Computed values

According to PBEsol, trigonal HfCaN2O8 in P-3 has an elastic tensor component C33 of 111.3 GPa, an elastic tensor component C44 of 39.55 GPa, a Poisson's ratio (Voigt–Reuss–Hill average) of 0.258, a polycrystalline longitudinal elastic wave velocity vl of 4.809 km/s, an isotropic aggregate VS of 2.747 km/s and a Debye temperature derived from elastic moduli of 411.7 K.
According to revPBE, bixbyite indium oxide in Ia-3 has an elastic tensor component C33 of 211 GPa, an elastic tensor component C44 of 53.3 GPa and an elastic tensor component C66 of 53.3 GPa.
At the PBE+D3 level, orthorhombic barium zinc fluoride (BaZnF4) in Cmc2_1 shows an elastic tensor component C33 of 75.9 GPa, an elastic tensor component C44 of 16.3 GPa and an elastic tensor component C66 of 26.6 GPa.
At the PBEsol level, CaPdO3 in P6322 shows an elastic tensor component C33 of 304.0 GPa, an elastic tensor component C44 of 48.91 GPa, a Poisson's ratio (Voigt–Reuss–Hill average) of 0.309, a polycrystalline longitudinal elastic wave velocity vl of 5.879 km/s, an isotropic aggregate VS of 3.089 km/s and a Debye temperature derived from elastic moduli of 433.6 K.
According to r2SCAN, cubic sodium chlorate (NaClO3) in P2_13 has an elastic tensor component C33 of 58.5 GPa, an elastic tensor component C44 of 12.8 GPa and an elastic tensor component C66 of 12.8 GPa. Experimentally, it has a C44 of 11.8 GPa (cubic, single crystal).
At the PBEsol level, hexagonal In3OsHf2 in P6_3/mmc shows an elastic tensor component C33 of 261.4 GPa, an elastic tensor component C44 of 84.16 GPa, a Poisson's ratio (Voigt–Reuss–Hill average) of 0.299, a polycrystalline longitudinal elastic wave velocity vl of 4.253 km/s, an isotropic aggregate VS of 2.276 km/s and a Debye temperature derived from elastic moduli of 281.2 K.
At the vdW-DF2 level, NaCl-type cerium monosulfide shows an elastic tensor component C33 of 160 GPa, an elastic tensor component C44 of 25.9 GPa and an elastic tensor component C66 of 25.9 GPa.
According to vdW-DF-cx, orthorhombic osmium diboride in Pmmn has an elastic tensor component C33 of 776 GPa, an elastic tensor component C44 of 196 GPa and an elastic tensor component C66 of 192 GPa.
At the MS2 level, zincblende copper(I) bromide shows an elastic tensor component C33 of 56.8 GPa, an elastic tensor component C44 of 16.5 GPa and an elastic tensor component C66 of 16.5 GPa. Experimentally, CuBr (F-43m) has a C44 of 14.7 GPa.
At the BEEF-vdW level, trigonal SnPb2SSe2 in P-3m1 shows an elastic tensor component C33 of 70.75 GPa, an elastic tensor component C44 of 39.24 GPa, a Poisson's ratio (Voigt–Reuss–Hill average) of 0.252, a polycrystalline longitudinal elastic wave velocity vl of 3.472 km/s, an isotropic aggregate VS of 2.000 km/s and a Debye temperature derived from elastic moduli of 214.8 K.
At the HSE06 level, Zn2Sc2Zr in I4/mmm shows an elastic tensor component C33 of 125.0 GPa, an elastic tensor component C44 of 73.19 GPa, a Poisson's ratio (Voigt–Reuss–Hill average) of 0.214, a polycrystalline longitudinal elastic wave velocity vl of 5.316 km/s, an isotropic aggregate VS of 3.205 km/s and a Debye temperature derived from elastic moduli of 387.5 K.
At the PBEsol level, Sc2AuGa3 in P3m1 shows an elastic tensor component C33 of 135.2 GPa, an elastic tensor component C44 of 68.29 GPa, a Poisson's ratio (Voigt–Reuss–Hill average) of 0.255, a polycrystalline longitudinal elastic wave velocity vl of 4.750 km/s, an isotropic aggregate VS of 2.724 km/s and a Debye temperature derived from elastic moduli of 344.7 K.
At the revPBE level, tetragonal terbium tetraboride (TbB4) in P4/mbm shows an elastic tensor component C33 of 421 GPa, an elastic tensor component C44 of 107 GPa and an elastic tensor component C66 of 128 GPa.
At the PBEsol level, BaSr2Cd in I4/mmm shows an elastic tensor component C33 of 22.90 GPa, an elastic tensor component C44 of 12.74 GPa, a Poisson's ratio (Voigt–Reuss–Hill average) of 0.229, a polycrystalline longitudinal elastic wave velocity vl of 2.737 km/s, an isotropic aggregate VS of 1.622 km/s and a Debye temperature derived from elastic moduli of 151.9 K.
At the PBEsol level, tetragonal NiZrSi2 in P4/nmm shows an elastic tensor component C33 of 196.1 GPa, an elastic tensor component C44 of 124.6 GPa, a Poisson's ratio (Voigt–Reuss–Hill average) of 0.239, a polycrystalline longitudinal elastic wave velocity vl of 6.810 km/s, an isotropic aggregate VS of 3.990 km/s and a Debye temperature derived from elastic moduli of 535.9 K.
According to r2SCAN, tetragonal Fe2MoCrTi4 in P4/mmm (remark: doubtful: the cells may be in different spin or electronic states, so their differences needn't come from the stated change) has an elastic tensor component C33 of 301.8 GPa and an elastic tensor component C44 of 69.43 GPa.